DFT results

Calculations on Mo1 Si2 Ti3 (space group #42) with r2SCAN yield an average DOS within approximately ±0.2 eV of the Fermi level of 0.729 states/eV per atom.